Computed values

According to r²SCAN, monoclinic MgZn2O3 [Cc] has a convex hull distance ΔE_hull of 47 meV/atom, a cohesion energy of 4.23 eV per atom and a crystallographic density Dx of 4.76 g/cm3.
According to r²SCAN, α-cristobalite GeO2 has a convex hull distance ΔE_hull of 72 meV/atom, a cohesion energy of 4.93 eV per atom and a crystallographic density Dx of 3.94 g/cm3. In experiments on GeO2 (amorphous), the density is 3.629 g/cm³. In experiments on GeO2 (phase not stated), the cohesive energy is 5.01 eV per atom (heats of formation).
At the r²SCAN+rVV10 level, monoclinic KHICl [Pm] shows a convex hull distance ΔE_hull of 57 meV/atom, a cohesion energy of 2.63 eV per atom, a crystallographic density Dx of 2.39 g/cm3 and an E_form (SOC) of -1.112 eV per atom.
At the r²SCAN+rVV10 level, orthorhombic Tl3ICl2 [Immm] shows a convex hull distance ΔE_hull of 52 meV/atom, a cohesion energy of 2.86 eV per atom, a crystallographic density Dx of 6.33 g/cm3 and an E_form (SOC) of -0.913 eV per atom.
At the r²SCAN level, monoclinic LaCuMnSe3 [P21/m] shows a convex hull distance ΔE_hull of 24 meV/atom, a cohesion energy of 4.42 eV per atom and a crystallographic density Dx of 6.01 g/cm3.
At the r²SCAN level, orthorhombic AcOsH5 [Cmcm] shows a convex hull distance ΔE_hull of 0.0 meV/atom, a cohesion energy of 3.85 eV per atom, a crystallographic density Dx of 9.27 g/cm3 and an E_form (SOC) of -0.511 eV per atom.
According to r²SCAN, SrTi(AsO4)2 [C2/m] has a convex hull distance ΔE_hull of 14 meV/atom, a cohesion energy of 5.18 eV per atom and a crystallographic density Dx of 4.13 g/cm3.
At the r²SCAN level, tetragonal Sr2Ti2SbAsOF2 [I4mm] shows a convex hull distance ΔE_hull of 0.0 meV/atom, a cohesion energy of 5.11 eV per atom, a crystallographic density Dx of 5.14 g/cm3 and an E_form (SOC) of -2.562 eV per atom.
At the r²SCAN level, trigonal AgNbMoO6 [P-31c] shows a convex hull distance ΔE_hull of 87 meV/atom, a cohesion energy of 5.57 eV per atom and a crystallographic density Dx of 5.61 g/cm3.
According to r²SCAN+rVV10, Rb3CaGe2Cl9 [P-3m1] has a convex hull distance ΔE_hull of 55 meV/atom, a cohesion energy of 3.51 eV per atom and a crystallographic density Dx of 2.91 g/cm3.
According to r²SCAN+rVV10, Rb2Y2NpSe6 [C2/m] has a convex hull distance ΔE_hull of 11 meV/atom, a cohesion energy of 4.78 eV per atom, a crystallographic density Dx of 4.90 g/cm3 and an E_form (SOC) of -1.919 eV per atom.
At the r²SCAN level, monoclinic AcCrO4Cl [C2/m] shows a convex hull distance ΔE_hull of 0.0 meV/atom, a cohesion energy of 5.41 eV per atom, a crystallographic density Dx of 4.61 g/cm3 and an E_form (SOC) of -2.600 eV per atom.
According to r²SCAN+rVV10, monoclinic VSe4 [C2/c] has a convex hull distance ΔE_hull of 5 meV/atom, a cohesion energy of 3.66 eV per atom and a crystallographic density Dx of 4.98 g/cm3.
At the r²SCAN+rVV10 level, Sr2InNpS6 [P21/c] shows a convex hull distance ΔE_hull of 77 meV/atom, a cohesion energy of 4.68 eV per atom, a crystallographic density Dx of 4.89 g/cm3 and an E_form (SOC) of -1.699 eV per atom.
At the r²SCAN+U level, monoclinic Fe6O7F5 [Pm] shows a convex hull distance ΔE_hull of 47 meV/atom and a crystallographic density Dx of 4.59 g/cm3.
At the r²SCAN level, triclinic Y2GeO4(CO3) [P-1] shows a convex hull distance ΔE_hull of 0.0 meV/atom, a cohesion energy of 6.37 eV per atom and a crystallographic density Dx of 4.74 g/cm3.
According to r²SCAN+U, AuNp(PO4)2 [P-1] has a convex hull distance ΔE_hull of 102 meV/atom and a crystallographic density Dx of 4.95 g/cm3.
At the r²SCAN level, monoclinic Tl2Cd3F8 [C2/m] shows a convex hull distance ΔE_hull of 51 meV/atom, a cohesion energy of 3.37 eV per atom, a crystallographic density Dx of 5.98 g/cm3 and an E_form (SOC) of -2.230 eV per atom.
At the r²SCAN+rVV10 level, triclinic C14H12Cl6Si2 [P-1] shows a convex hull distance ΔE_hull of 112 meV/atom, a cohesion energy of 4.86 eV per atom and a crystallographic density Dx of 1.69 g/cm3.
At the r²SCAN level, monoclinic Li2Cu2ThSe4 [C2/m] shows a convex hull distance ΔE_hull of 50 meV/atom, a cohesion energy of 4.17 eV per atom, a crystallographic density Dx of 5.80 g/cm3 and an E_form (SOC) of -1.167 eV per atom.
At the r²SCAN+rVV10 level, triclinic K2AuInCl6 [P1] shows a convex hull distance ΔE_hull of 60 meV/atom, a cohesion energy of 3.17 eV per atom, a crystallographic density Dx of 3.62 g/cm3 and an E_form (SOC) of -1.546 eV per atom.
According to r²SCAN, monoclinic RbV5S8 [Cm] has a convex hull distance ΔE_hull of 0.0 meV/atom, a cohesion energy of 4.71 eV per atom and a crystallographic density Dx of 3.81 g/cm3.
According to r²SCAN+U, LiNiIrF6 [P42nm] has a convex hull distance ΔE_hull of 19 meV/atom, a crystallographic density Dx of 6.15 g/cm3 and an E_form (SOC) of -2.203 eV per atom.
At the r²SCAN+U level, TmCuB5O10 [Ibam] (remark: 4f levels left out) shows a convex hull distance ΔE_hull of 20 meV/atom, a crystallographic density Dx of 4.51 g/cm3 and a non-4f contribution to the total magnetic moment of 1 μB per formula unit.
At the r²SCAN level, orthorhombic Rb2BeH4 [Pnma] shows a convex hull distance ΔE_hull of 0.0 meV/atom, a cohesion energy of 2.46 eV per atom and a crystallographic density Dx of 2.64 g/cm3.
At the r²SCAN+rVV10 level, monoclinic RbTl2USe4 [P2/m] shows a convex hull distance ΔE_hull of 66 meV/atom, a cohesion energy of 3.81 eV per atom, a crystallographic density Dx of 6.85 g/cm3 and an E_form (SOC) of -0.994 eV per atom.
At the r²SCAN+rVV10 level, monoclinic Cu2NpBr6 [P21/c] shows a convex hull distance ΔE_hull of 17 meV/atom, a cohesion energy of 3.53 eV per atom, a crystallographic density Dx of 5.38 g/cm3 and an E_form (SOC) of -1.071 eV per atom.
At the r²SCAN+U level, monoclinic Ba2CuMgFe2F14 [C2/c] shows a convex hull distance ΔE_hull of 23 meV/atom and a crystallographic density Dx of 4.68 g/cm3.
At the r²SCAN+rVV10 level, orthorhombic Cs2CdBr4 [Pnma] shows a convex hull distance ΔE_hull of 23 meV/atom, a cohesion energy of 2.89 eV per atom and a crystallographic density Dx of 4.21 g/cm3.
According to r²SCAN, orthorhombic GdTbAg2Se4 [Cmm2] (remark: 4f levels left out) has a convex hull distance ΔE_hull of 0.0 meV/atom, a crystallographic density Dx of 7.06 g/cm3 and a net magnetisation (Tb-4f moments not included) of 0.00 μB per formula unit.
At the r²SCAN+rVV10 level, orthorhombic C6H5AgN2S [P212121] shows a convex hull distance ΔE_hull of 253 meV/atom, a cohesion energy of 4.85 eV per atom and a crystallographic density Dx of 2.22 g/cm3.
According to r²SCAN+rVV10, orthorhombic Fr2BePo2 [Ibam] has a convex hull distance ΔE_hull of 0.0 meV/atom, a crystallographic density Dx of 6.66 g/cm3 and an E_form (SOC) of -0.668 eV per atom.